formula	symmetry	functional	result
CaSnSe2	I41/amd	r2SCAN+rVV10	unit cell volume 424.5 Å³; number of atoms in the cell 16; volume per atom 26.53 Å³
Zr2CO2	C2/m	r2SCAN+rVV10	unit cell volume 378.9 Å³; number of atoms in the cell 30